Q: What does PET-MAD-S 1.6 (machine-learned potential) give for monoclinic AuRbCsF6 (Cm)?
A: The cell volume V (18 atoms) is 319.1 Å³ and the volume per atom is 17.73 Å³.

Q: What does r²SCAN give for hexagonal ZnHf5Sb3 (P6_3/mcm)?
A: The cell volume V is 364.5 Å³ and the number of formula units Z is 2.

Q: What does r²SCAN give for tetragonal SnZrSr2O6 (I4/m)?
A: The cell volume V is 272.9 Å³ and the number of formula units Z is 2.

Task: estimate the r²SCAN result for orthorhombic NbZrB2 (Amm2).
Answer: cell volume V 99.60 Å³ and number of formula units Z 2

Q: What does DFT-LDA give for stannite-type ZnCu2GeSe4?
A: The cell volume V (16 atoms) is 335.1 Å³.

Task: estimate the HSE result for rhombohedral AgYSSe (R-3m).
Answer: cell volume V (hexagonal axes, 24 atoms) 559.7 Å³

Q: What does r2SCAN+rVV10 give for triclinic NbIBr3Cl (P-1)?
A: The cell volume V is 382.7 Å³ and the number of formula units Z is 2.

Q: What does r²SCAN give for orthorhombic Al4RhNi2Co (Pmmm)?
A: The cell volume V is 96.32 Å³ and the number of atoms in the cell is 8.

Q: What does rev-vdW-DF2 give for tetragonal ScBiO3 (P4mm)?
A: The cell volume V (5 atoms) is 72.47 Å³.

Q: What does GGA-PBEsol give for HgZn2SeTe2 (P3m1)?
A: The cell volume V is 169.5 Å³, the number of atoms in the cell is 6 and the volume per atom is 28.25 Å³.

Q: What does DFT-LDA give for orthorhombic Zn2CaSr3N4 (Amm2)?
A: The cell volume V (20 atoms) is 345.7 Å³.

Q: What does GGA-PBEsol give for tetragonal Ni5Mn4 (I4/m)?
A: The cell volume V is 188.0 Å³ and the number of atoms in the cell is 18.